Computed values

We ran HSE06 hybrid DFT on Mn7 O14 Si3 in P21, #4 and found that its calculated least direct gap is 2.28 eV.
When Rb2Ni(H2P2O7)2·2H2O in P-1 is calculated with r2SCAN+U, the elastic constant (C11) is 73.3 GPa, the elastic constant (C12) is 7.6 GPa, the elastic constant (C13) is 7.6 GPa, the elastic constant (C22) is 49.7 GPa, the elastic constant (C23) is 12.7 GPa and the elastic constant (C33) is 53.9 GPa.
We ran HSE06 hybrid DFT on B6 La6 O18 in Pm, #6 (temperature: 300) and found that its lattice thermal conductivity along c at 300 K by the Boltzmann equation in HSE06 is 1.52 W/(m K).
We ran HSE06 hybrid DFT on Au1 P1 in Imma, #74 and found that its formation energy is -0.18 eV per atom.
When Au1 In1 N2 Ti4 in P-6m2, #187 is calculated with r2SCAN meta-GGA, the reflectance (450 nm) is 51 %, the reflectance (550 nm) is 51 %, the reflectance (633 nm) is 53 % and the reflectance (650 nm) is 54 %.
We ran DFT (PBEsol) on the V_N^× defect (site 2 of 8) in Al3 Ga4 In1 N8 in Cm, #8 (32-site supercell) (remark: doubtful: the moment doesn't fit the electron count, so bands are partly filled on this k-mesh) and found that its calculated widest gap near the Fermi level is 1.898 eV and its calculated gap between filled and empty levels is 0.000 eV.
We ran r2SCAN shifted to the HSE06 gap on K3 O8 Pb1 Tl3 in R-3m, #166 and found that its refractive index at 589 nm (across c) is 2.22 and its refractive index at 589 nm (along c) is 2.04.
We ran r2SCAN+rVV10 on the Ba5 Bi3(0001) surface in P63/mcm, #193 (outermost layer a half layer of Ba, subsurface Ba3Bi3) and found that its work function is 1.69 eV.
We ran r2SCAN meta-GGA on Ag3CuPd3O8 in C2/m and found that its magnetisation is 0.10 T.
We ran r2SCAN meta-GGA on Ga1 O1 Sc3 in Pm-3m, #221 and found that its rms displacement along one axis at 0 K (Sc) is 0.046 Å, its rms displacement along one axis at 0 K (Ga) is 0.043 Å and its rms displacement along one axis at 0 K (O) is 0.052 Å.
We ran r2SCAN+U on delafossite AgFeO2 in R-3m, #166 (calculated at 600 K) and found that its median free path (heat carriers) is 17 nm, its median speed (heat carriers) is 3.8 km/s and its median lifetime (heat carriers) is 4.5 ps.
When Hg2 S1 Se2 Zn1 in Cmc21, #36 is calculated with DFT (PBEsol), the formation energy is -0.36 eV per atom.
We ran r2SCAN meta-GGA on Ca1 Ge1 O6 Se1 in P312, #149 and found that its refractive indices for light polarised (across c) is 1.900 and its refractive indices for light polarised (along c) is 1.726.
We ran TM on As1 In5 Sb4 in R-3m, #166 and found that its calculated band gap is 0.00 eV.
We ran SevenNet-0 (machine-learned potential) on Ba1 O6 Ti2 Zr1 in P4/mmm, #123 and found that its volume is 12.3 Å³ per atom.
When the Al1 Gd3 O1(221) surface in Pm-3m, #221 is calculated with r2SCAN+rVV10, the surface energy is 1.41 J/m².
When Y2Cu3Zn2 in C2/m is calculated with r2SCAN meta-GGA, the shear modulus is 27.2 GPa, the Young's modulus is 73.6 GPa, the Poisson ratio is 0.35, the density is 6.74 g/cm³, the hydrostatic bulk modulus is 82.5 GPa and the universal anisotropy index is 0.70.
We ran r2SCAN+SOC on holes in the valence band of Ge1 O6 Sr2 Zr1 in Fm-3m, #225 and found that its Seebeck coefficient at 300 K (doping 1e+18 per cm³) is 718 μV/K, its Seebeck coefficient at 300 K (doping 1e+19 per cm³) is 520 μV/K, its Seebeck coefficient at 300 K (doping 1e+20 per cm³) is 325 μV/K and its Seebeck coefficient at 300 K (doping 1e+21 per cm³) is 148 μV/K.
We ran HSE06 hybrid DFT on the As1 Rh1 Te1(001) surface in P213, #198 (6.2 Å thick) and found that its calculated band gap is 0.81 eV.
We ran HSE06+SOC on holes in the valence band of anorpiment (As2S3) and found that its Seebeck coefficient at 300 K (doping 1e+18 per cm³) is 536 μV/K, its Seebeck coefficient at 300 K (doping 1e+19 per cm³) is 338 μV/K, its Seebeck coefficient at 300 K (doping 1e+20 per cm³) is 152 μV/K and its Seebeck coefficient at 300 K (doping 1e+21 per cm³) is 31 μV/K.
We ran r2SCAN+rVV10 on Ce1 Co1 K1 Se3 in Cmcm, #63 and found that its band centre from the Fermi level (filled shells, Co 3d) is -2.87 eV, its electrons per atom (filled shells, Se 4p) is 4.7 and its band centre from the Fermi level (filled shells, Se 4p) is -2.79 eV.
We ran r2SCAN+U+rVV10 shifted to the HSE06 gap on Cl8 Hg1 Mn2 Tl1 in P-1, #2 and found that its calculated onset above band gap is 0.05 eV, its onset of direct absorption at 10 per μm is 0.58 eV, its direct absorption at 589 nm is 6.6 per μm and its efficiency of an ideal solar cell 0.5 μm thick by direct absorption is 12.1 %.
When Au2 Cu8 Si1 in C2/m, #12 is calculated with r2SCAN meta-GGA, the plasma frequency is 6.67 eV, the rms Fermi velocity is 8.47 ×10⁵ m/s, the resistivity times mean free path is 9.81 ×10⁻¹⁶ Ω m², the lowest plasma frequency is 6.43 eV, the highest plasma frequency is 7.03 eV and the resistivity times mean free path along best axis is 9.05 ×10⁻¹⁶ Ω m².
We ran r2SCAN+U+rVV10 on Co2HfSnO6 in R3 and found that its largest atomic moment is 2.57 μB, its magnetisation is 0.00 T and its lead of parallel spins over the best other order is -15 meV per magnetic atom.